Calculated properties

Compound & Symmetry & Theory & Bandwidth of hyperbolic dispersion [eV] & ⟨ε2^inter⟩ (800–2500 nm) \\
\hline
Yb₂IrIn₈ & P4/mmm & DFT (r2SCAN) & 0.00 & 55 \\
MgSn2Bi & P21/m & r²SCAN+rVV10 & 0.00 & 57 \\
La₂YHfN₄ & P2/m & DFT (r2SCAN) & 0.00 & 1.1 \\
Mg₆Ni₂Sn & Immm & DFT (r2SCAN) & 0.00 & 46 \\
Ag₂SnAsTe₄ & P2/m & r²SCAN+rVV10 & 0.00 & 29 \\
SrRhPtGe₂ & I-4m2 & DFT (r2SCAN) & 0.00 & 25 \\
BaAg₂Sn₂ & I4/mmm & DFT (r2SCAN) & 0.00 & 23 \\
Ta4Rh3 & P6/mmm & DFT (r2SCAN) & 0.00 & 54 \\
RbPdH₃ & P6₃/mmc & DFT (r2SCAN) & 2.81 & 0.30 \\
YPd₂Ga₂ & I4/mmm & DFT (r2SCAN) & 0.00 & 40 \\
AgTaS2 & P63/mmc & DFT (r2SCAN) & 0.09 & 8.0 \\
SrRhAl₅ & P4/mmm & DFT (r2SCAN) & 0.00 & 29 \\